Calculated properties

r²SCAN gives PtIr5V2 [Amm2, No. 38] a net magnetization of 0.00 Bohr magnetons per atom.

r²SCAN predicts that SnCu2RbF8 [P-1, No. 2] has a net magnetization of 0.08 Bohr magnetons per atom.